According to hybrid DFT (HSE06), Na3Mn2BiO6 [C2/m] has a unit cell volume of 295.7 Å³ and a number of formula units Z of 2.

At the MACE-MPA-0 (machine-learned potential) level, rhombohedral CdZn6S7 [R3m, rhombohedral] shows a volume of the unit cell (hexagonal axes, 42 atoms) of 881.7 Å³ and a volume per atom of 20.99 Å³.

At the DFT (PBEsol) level, hexagonal PrIr3B2 [P6/mmm, hexagonal] shows a volume of the conventional unit cell (Z = 1) of 81.48 Å³.

At the SevenNet-l3i5 (machine-learned potential) level, orthorhombic Ca2Co2Cu [Immm, orthorhombic] (remark: doubtful: it relaxed to a cell whose proportions differ from the given one's by over 8%) shows a conventional cell volume of 189.6 Å³ and a number of atoms in the cell of 10.